{"formula": "Zr₂Mn₆B", "sg": "#225", "case": "uud state", "xc": "WC", "calculated bandgap [eV]": 0.00}
{"formula": "BiCuP₂Se₆", "sg": "#148", "xc": "r2SCAN+rVV10 and r2SCAN", "wavenumber of the most intense infrared band [cm⁻¹]": 408, "band strength A of the most intense IR absorption [km/mol]": 609, "infrared intensity sum [km/mol]": 2129, "max. polar LO freq. [cm⁻¹]": 455}
{"formula": "LaIrPd₂Al₄", "sg": "#166", "xc": "r2SCAN meta-GGA", "density of states at the Fermi energy [per eV per atom]": 0.38}
{"formula": "TaPtTl", "sg": "#216", "xc": "DFT (PBEsol)", "mean atomic volume [A^3/atom]": 20.3}
{"formula": "MgCd₃Te₄", "sg": "#121", "xc": "r2SCAN and r2SCAN+rVV10", "remark": "signs depend on the cell's orientation", "Pockels tensor component r63 (electronic part) [pm/V]": -3.87, "Pockels tensor component r41 (electronic part) [pm/V]": -3.88}
{"formula": "ScZr₃Ti₂", "sg": "#189", "xc": "r2SCAN meta-GGA", "mean atomic volume [A^3/atom]": 21.8}
{"formula": "Al₆P₂AsSb₃", "sg": "#156", "case": "(11-20) plane strained biaxially by +3%, remaining dimensions unchanged", "xc": "HSE06 hybrid DFT", "calculated bandgap [eV]": 0.76}
{"formula": "Ba₄P₂Se", "sg": "#141", "xc": "r2SCAN+rVV10", "electron DOS effective mass [m₀]": 0.39, "effective density of states in the conduction band at 300 K [cm^-3]": 6.1e+18, "ΔE to next CB [eV]": 0.23, "hole effective mass mh* [m₀]": 1.7, "mh* (DOS) [m₀]": 1.6, "effective DOS Nv (T = 300 K) [cm^-3]": 4.9e+19}
{"formula": "CsRbLi₂Te₂", "sg": "#99", "xc": "ωB97X", "calculated bandgap [eV]": 6.97}
{"formula": "Mg2Sc3Ag", "sg": "P4/mmm", "case": "neutral H interstitial, 24-atom cell", "xc": "OFR2", "density of electronic states g(E) within roughly 0.4 eV on either side of the Fermi level [states/eV per atom]": 0.939}
{"formula": "MgHg₂Te₃", "sg": "#36", "case": "(010)-oriented surface, MgHg₂Te₃-terminated, with MgHg₂Te₃ beneath, from the bulk band edges", "xc": "HSE06 hybrid DFT", "E_vac − E_VBM [eV]": 5.63}
{"formula": "Fe₂NiPt", "sg": "#47", "xc": "r2SCAN meta-GGA", "Fermi-level DOS including spin-orbit effects [per eV per atom]": 0.61, "atomisation energy per atom including spin-orbit effects [eV/atom]": 4.94}